Calculated properties

BaAs3 (No. 12)
functional: optB86b-vdW
volume of the conventional unit cell: 436.0 Å³
number of atoms in the cell: 16
volume per atom: 27.25 Å³

V2MoGe6 (No. 21)
functional: r2SCAN
volume of the conventional unit cell (Z = 2): 265.1 Å³

Hf2N (dihafnium nitride) (No. 136)
functional: PET-MAD-S 1.6 (machine-learned potential)
volume of the conventional unit cell (Z = 2): 91.62 Å³

Sc2Ru (I4/mmm)
functional: PBE
volume of the conventional unit cell (Z = 2): 119.9 Å³

beta-NaFeO2-type magnesium tin nitride
functional: r2SCAN
volume of the conventional unit cell (16 atoms): 222.6 Å³
volume per atom: 13.91 Å³

Co5Al6 (No. 71)
functional: r2SCAN
volume of the conventional unit cell (22 atoms): 268.2 Å³

InAlO3 (Pnma)
functional: r2SCAN
volume of the conventional unit cell (Z = 4): 237.4 Å³

MoCu (No. 123)
functional: LDA
volume of the conventional unit cell: 26.24 Å³
number of atoms in the cell: 2
volume per atom: 13.12 Å³

Co2OTe (P3m1)
functional: PET-OMat-S (machine-learned potential)
remark: doubtful: it relaxed to a cell whose proportions differ from the given one's by over 8%
volume of the conventional unit cell (Z = 1): 69.31 Å³

SmThN2 (R-3m)
functional: r2SCAN
volume of the conventional unit cell (hexagonal axes): 201.0 Å³
number of formula units Z: 3

Cu2O (red copper oxide) (No. 227)
functional: r2SCAN+rVV10
volume of the conventional unit cell: 581.8 Å³
number of formula units Z: 8
volume per atom: 24.24 Å³

Fe5Co4Rh (No. 123)
functional: r2SCAN
volume of the conventional unit cell: 118.3 Å³
number of formula units Z: 1

ordered Sc0.5Al0.5N (No. 38)
functional: r2SCAN
volume of the conventional unit cell: 239.5 Å³
number of atoms in the cell: 24

Pd4GeSi (No. 12)
functional: optB86b-vdW
volume of the conventional unit cell: 191.3 Å³
number of formula units Z: 2

P4O7 (tetraphosphorus heptaoxide) (No. 14)
functional: r2SCAN+rVV10
volume of the conventional unit cell: 609.0 Å³
number of atoms in the cell: 44

La2Pt4Ga3Al3 (No. 191)
functional: PBEsol
volume of the conventional unit cell: 218.0 Å³
number of formula units Z: 1
volume per atom: 18.16 Å³

MnNiGe (No. 63)
functional: r2SCAN
remark: doubtful
volume of the conventional unit cell (Z = 4): 156.9 Å³

α-quartz GeO2 (P3221)
functional: HSE06
volume of the conventional unit cell: 126.5 Å³
number of atoms in the cell: 9

Hf2Ta4VW6 (No. 8)
functional: r2SCAN
volume of the conventional unit cell (26 atoms): 458.9 Å³

Ba2SnPbO6 (No. 225)
functional: LDA
volume of the conventional unit cell (Z = 4): 587.2 Å³

B3 beryllium telluride
functional: rSCAN
volume of the conventional unit cell (Z = 4): 180.6 Å³

LaPrO2Br2 (No. 99)
functional: r2SCAN+rVV10
volume of the conventional unit cell: 125.7 Å³
number of formula units Z: 1
volume per atom: 20.95 Å³

CsNbO2F2 (I4/mcm)
functional: r2SCAN
volume of the conventional unit cell: 2118 Å³
number of formula units Z: 20

Ca3TeO6 (tricalcium tellurate) (No. 148)
functional: r2SCAN
volume of the conventional unit cell (hexagonal axes, 30 atoms): 398.1 Å³

fcc gold
functional: PET-MAD-S 1.6 (machine-learned potential)
volume of the conventional unit cell (4 atoms): 71.27 Å³
volume per atom: 17.82 Å³

LiGd2N2 (No. 129)
functional: r2SCAN
volume of the conventional unit cell: 163.6 Å³
number of formula units Z: 2
volume per atom: 16.36 Å³

Rb3Mn2Cl8 (No. 38)
functional: r2SCAN+U
volume of the conventional unit cell (26 atoms): 804.2 Å³

CaAg3Au (I4mm)
functional: r2SCAN
volume of the conventional unit cell (Z = 2): 214.8 Å³
volume per atom: 21.48 Å³

RaAl4 (No. 139)
functional: r2SCAN
volume of the conventional unit cell (Z = 2): 246.8 Å³

Sn3SeTe2 (No. 164)
functional: PBEsol
volume of the conventional unit cell: 176.5 Å³
number of atoms in the cell: 6
volume per atom: 29.41 Å³

Ti6Fe24AlSi17 (No. 71)
functional: r2SCAN
volume of the conventional unit cell: 1030 Å³
number of atoms in the cell: 96
volume per atom: 10.73 Å³

GaKO2 (No. 194)
functional: PBEsol
volume of the conventional unit cell: 110.3 Å³
number of formula units Z: 2
volume per atom: 13.79 Å³